Calculated properties

Al2 Ca1 O4 [#11] by r²SCAN → mean Ca–neighbor distance (7 nearest neighbors) 2.426 Å
Be4 Li1 Pd1 [#216], spin-orbit: if heavy by phonons alone in r²SCAN, at 300 K → intrinsic (phonon-limited) resistivity ρ at 300 K 12.30 uOhm cm, electron λ_mfp (300 K, r2SCAN, any SOC correction applied) 8.6 nm
Au1 Rh1 S2 [#13] by r²SCAN → E_form -0.4 eV atom⁻¹
Cl1 O10 P3 Sr3 [#62] by r²SCAN → principal EFG component Vzz at the Cl site -3.68 ×10²¹ V/m², EFG asymmetry (Cl) 0.26, Cl NQCC (absolute value) 7.26 MHz, position of the highest-frequency peak in the chlorine NQR spectrum 3.67 MHz
Ag1 S4 Zn2 [#227], with the lattice vectors of Co₂AgS₄ by r²SCAN → average distance from each atom to its closest neighbor 2.284 Å, average distance from the Zn site to its 6 nearest neighbors 2.334 Å
orthorhombic CsPbBr3 [Pnma], +0.8% uniaxial strain along [010] by HSE06 → computed smallest valence-to-conduction band gap at the same k-point 3.835 eV
CeMg2H7 [P41212] by r²SCAN → hole effective mass in the ab plane 23 m0, c-axis hole mass mh,c 18 m0
O12 Pu3 Rb4 Y1 [#139] by r²SCAN → nearest-neighbour Pu–O distance 2.00 Å, nearest-neighbour Y–O distance 2.26 Å, nearest-neighbour Rb–O distance 3.04 Å